Calculations on CdNaRbO2 (C2/c, No. 15) with SCAN+rVV10 yield a cell volume V of 354.3 Å³ and a number of formula units Z of 4.